{"formula": "In3GaAs2NSb", "sg": "Cm", "xc": "rVV10", "average DOS within approximately ±0.4 eV of the Fermi level [states/eV per atom]": 0.208}